With LDA, we obtain for Cd6Te5Se (Cm) (remark: doubtful: it includes the strain energy of another functional's geometry) an enthalpy of mixing ΔH_mix from the R3m end members CdSe and CdTe of 7.720 meV atom⁻¹.